Calculated properties

[SevenNet-l3i5+D3(BJ) (machine-learned potential)] LiZnN (space group P21/c): conventional cell volume = 130.3 Å³, number of atoms in the cell = 12
[r2SCAN meta-GGA] SnCd5Se3TeS2 (space group Cm): conventional cell volume (Z = 2) = 566.8 Å³
[r2SCAN meta-GGA] Tl2CuCdScTe4 (space group Cm): conventional cell volume (18 atoms) = 552.1 Å³
[DFT (PBEsol)] europium-intercalated graphite (EuC6): conventional cell volume (14 atoms) = 150.6 Å³, volume per atom = 10.75 Å³
[PET-MAD-S 1.6 (machine-learned potential)] A15 V3Sn (space group Pm-3n): conventional cell volume (Z = 2) = 119.7 Å³
[BEEF-vdW] Hg3S2Se (space group P63mc): conventional cell volume = 350.8 Å³, number of atoms in the cell = 12, volume per atom = 29.23 Å³
[PET-MAD-S 1.6 (machine-learned potential)] Mg2AsCl (space group R3m): conventional cell volume (hexagonal axes, Z = 3) = 316.7 Å³, volume per atom = 26.39 Å³
[HSE06+D3] Cd5Te4S (space group R3m): conventional cell volume (hexagonal axes) = 947.7 Å³, number of atoms in the cell = 30
[DFT (PBE)] CdMg3O4 (space group P3m1): conventional cell volume = 106.5 Å³, number of formula units Z = 1
[r2SCAN+D4] Rb4TlF5 (space group I4): conventional cell volume (20 atoms) = 441.1 Å³
[PET-OMat-S+D3(BJ) (machine-learned potential)] Hf3Si3P8 (space group C2): conventional cell volume (Z = 2) = 539.3 Å³, volume per atom = 19.26 Å³
[MACE-MPA-0 (machine-learned potential)] InAlAsSb (space group P3m1): conventional cell volume = 118.7 Å³, number of formula units Z = 1, volume per atom = 29.67 Å³
[r2SCAN meta-GGA] Ca2Mg3Ga2 (space group C2/m): conventional cell volume = 345.0 Å³, number of formula units Z = 2
[r2SCAN+SOC] Pt3Au2 (space group P-3m1): conventional cell volume (5 atoms) = 80.45 Å³, volume per atom = 16.09 Å³
[DFT-LDA] Mg3Cu3Bi4 (space group P-43m): conventional cell volume (Z = 1) = 258.4 Å³
[r2SCAN meta-GGA] Ta3C2 (space group P63/mmc): conventional cell volume (Z = 4) = 254.4 Å³, volume per atom = 12.72 Å³
[r2SCAN meta-GGA] Ir2TaGa (space group I4/mmm): conventional cell volume = 119.8 Å³, number of atoms in the cell = 8
[PET-MAD-S 1.6 (machine-learned potential)] high-temperature cubic Ni3Sn: conventional cell volume (16 atoms) = 202.0 Å³, volume per atom = 12.63 Å³
[r2SCAN meta-GGA] MoFeP (space group Pnma): conventional cell volume = 143.3 Å³, number of atoms in the cell = 12
[PET-MAD-S 1.6 (machine-learned potential)] Zr2Au4Zn3 (space group C2/m): conventional cell volume = 317.9 Å³, number of atoms in the cell = 18, volume per atom = 17.66 Å³
[r2SCANh] BaTiSi3O9 (space group P-6c2): conventional cell volume = 373.0 Å³, number of atoms in the cell = 28
[r2SCAN+rVV10] ScPSe3S (space group P-1): conventional cell volume (Z = 2) = 289.2 Å³, volume per atom = 24.10 Å³
[OFR2] chalcopyrite AgInTe2: conventional cell volume (Z = 4) = 529.2 Å³
[r2SCAN meta-GGA] GaO(OH) (space group Cm): conventional cell volume = 193.0 Å³, number of formula units Z = 6